r²SCAN predicts that Co₂Fe₃Se₁₃ (space group C2/c) has a total spin moment of 0.94 μB per formula unit.